Computed values

Calculations on HgCd2Se2S (space group Cmc21) with a learned potential, harmonic, at constant volume, without any electrons' part, on a structure that the potential relaxed and DFT didn't yield a MLIP harmonic CV(298 K) of 142.2 J/(mol K).
Calculations on NiHf2O6 (space group P321) with PET-MAD, harmonic, at constant volume, on a structure that the potential relaxed and DFT didn't yield a MLIP harmonic CV(298 K) of 166.5 J/(mol K).